r2SCAN meta-GGA predicts that Cr4Ge2CN (space group P-3m1) (remark: metallic, and in good metals electrons carry most of the heat) has a K/μ of 1.85, a speed of longitudinal sound waves of 6.37 km s⁻¹, a transverse acoustic velocity of 3.57 km s⁻¹, a vm of 3.97 km s⁻¹, a Debye temperature TD of 520 K and a theoretical minimum κL of 1.5 W m-1 K-1.
r2SCAN meta-GGA predicts that MgPu2O8 (space group C2/m, No. 12) has a Pu-site μ_spin magnitude (incl. SOC) of 0.88 μ_B.
r2SCAN meta-GGA gives a Li_i-V_Hf pair in monoclinic HfO2 (space group P2_1/c, No. 14) (remark: the host may rearrange around v_Hf–Li_i(+1); the host may rearrange around v_Hf(0)) a pair binding energy ((V_Hf-Li_i)^{+1} from V_Hf^{0} + Li_i^{+1}, isolated defects minus complex) of 2.08 eV.
HSE06+SOC gives PtO (space group P42/mmc) a minimum electron effective mass m*e,min over all directions of 0.86 m_0, a largest principal electron effective mass of 1.2 m_0, a conduction-band density-of-states effective mass of 3.1 m_0, a Nc at room temperature of 1.4e+20 cm⁻³, a mh* of 0.39 m_0 and a mh* in the lightest direction of 0.28 m_0.
r2SCAN meta-GGA gives LiNi4Cd8 (space group I4/mmm, No. 139) a crystallographic density Dx of 8.30 g cm⁻³, an energy above the convex hull of competing phases of 39 meV per atom, a cohesion energy of 2.25 eV per atom and a DOS at EF of 0.44 per eV per atom.
r2SCAN meta-GGA predicts that CrRh2Au (space group P4/mmm, No. 123) has a plasma energy ħω_p of 5.18 eV, an rms Fermi velocity ⟨v_F²⟩^(1/2) of 4.35 ×10⁵ m/s, a product of resistivity and mean free path of 8.45 ×10⁻¹⁶ Ω m², an ωp,min of 3.39 eV, a largest principal plasma frequency of 5.87 eV and a ρλ along the most favorable axis of 6.74 ×10⁻¹⁶ Ω m².
r2SCAN meta-GGA predicts that LaGa3Al (space group I4mm, No. 107) has a stiffness coefficient c11 of 78.5 GPa, a stiffness coefficient c12 of 71.3 GPa, a stiffness coefficient c13 of 58.1 GPa, a stiffness coefficient c33 of 122 GPa, a stiffness coefficient c44 of 53.0 GPa and a stiffness coefficient c66 of 30.7 GPa.
r2SCAN meta-GGA gives Sb migration by the interstitial mechanism in GaN (space group P63mc) (wurtzite, charge +3) (remark: In r2SCAN another form that isn't compact lies up to 0.1 eV below the one that the barrier counts from) a migration barrier in the (0 0 1) plane of 1.59 eV and an upper limit of the migration energy for three-dimensional diffusion of 2.58 eV.
r2SCAN meta-GGA predicts that La3BeCrS7 (space group P63) has a G of 32.5 GPa, a Young's modulus E of 82.4 GPa, a ν of 0.27, a crystallographic density Dx of 4.34 g cm⁻³, a B of 58.8 GPa and a universal anisotropy index (5G_V/GR + KV/KR − 6) of 0.16.
r²SCAN+rVV10 predicts that hexagonal HfB2(11-20) with a cubic NiAl(110) overlayer has a work of separation per unit area of 3.63 J m⁻², a closest atomic contact across the interface of 2.04 Å and an interfacial contact potential of 0.374 eV.
rVV10 predicts that Hf2H4Se3S (space group Cm, No. 8) has an average volume per atom of 20.6 Å³/atom.
r2SCAN meta-GGA predicts that the 99Ru Mössbauer effect in MnCr2RuO8 (space group Cmmm, No. 65) has a Ru isomer shift relative to Ru metal of -0.02 mm/s, a Ru Mössbauer quadrupole coupling constant e²qQ of -0.96 mm/s, an EFG Vzz (Ru) of -12.3 ×10²¹ V/m² and a ηQ(Ru) of 0.58.
PBE0 predicts that Hf on Si's site next to interstitial O in beta-Si3N4 (space group P63/m) has a pair binding energy ((Hf_Si-O_i)^{0} from Hf_Si^{0} + O_i^{0}, isolated defects minus complex) of 1.01 eV.
r2SCAN meta-GGA predicts that Dy2O2(CN2) (space group P-3m1, No. 164) has a K0 of 135 GPa.
r²SCAN+U gives Ca2AlMoO6 (space group P2_1/c, No. 14) a depth of the opposite-spin VBM below the overall VBM of 1.71 eV and a width of the fully spin-polarized energy window above the CBM of 0.58 eV.
r²SCAN+U predicts that Pb2Fe2O5 (space group Ima2, No. 46) has a crystallographic density Dx of 7.83 g cm⁻³. Experimentally, Pb2Fe2O5 (tetragonal) has a density of 8180 kg/m³.